{"formula": "Ge2 Pd3 Si1 Ti3", "sg": "Imm2", "xc": "r2SCAN", "unit-cell volume (18 atoms) [Å³]": 307.5}
{"formula": "Si4 Tc1 V1", "sg": "Cmmm", "xc": "r2SCAN", "cell volume V (12 atoms) [Å³]": 151.2}
{"formula": "Cd2 Cl6 Ru1", "sg": "C2/m", "xc": "r2SCAN+rVV10", "unit cell volume (Z = 2) [Å³]": 414.0}
{"formula": "Hf1 S2 Se2 Sn1", "sg": "Pm", "xc": "PET-OMAD-S+D3(BJ) (machine-learned potential)", "cell volume (Z = 1) [Å³]": 133.3}
{"formula": "Al2 Ga1 In1 P3 Sb1", "sg": "Amm2", "xc": "r2SCAN", "volume of the unit cell [Å³]": 379.7, "number of formula units Z": 2}
{"formula": "Ag6 Mn1 O2", "sg": "P3̄m1", "xc": "r2SCAN+rVV10", "cell volume V (9 atoms) [Å³]": 132.6, "volume per atom [Å³]": 14.73}
{"formula": "As1 La2 Nb1 O8", "sg": "I4̄m2", "xc": "HISS", "volume of the conventional unit cell [Å³]": 374.4, "number of atoms in the cell": 24, "volume per atom [Å³]": 15.60}
{"formula": "Ba2 O9 Sn2 Sr1 Zr1", "sg": "P3m1", "xc": "MACE-MPA-0 (machine-learned potential)", "unit cell volume (15 atoms) [Å³]": 219.8, "volume per atom [Å³]": 14.65}
{"formula": "Sr5Cr5O14", "sg": "R-3m", "xc": "r2SCAN+U", "volume of the unit cell (hexagonal axes, Z = 3) [Å³]": 905.8}
{"formula": "BaSnZr2O6", "sg": "I-42m", "xc": "PBEsol", "unit-cell volume [Å³]": 282.0, "number of formula units Z": 2}
{"formula": "Al11 O18 Rb3", "sg": "C2/m", "xc": "r2SCAN+rVV10", "cell volume (Z = 4) [Å³]": 1517}
{"formula": "Mn3 S12 Sb4 Sm2", "sg": "C2/m", "xc": "PBE+U", "unit cell volume [Å³]": 958.9, "number of formula units Z": 2, "volume per atom [Å³]": 22.83}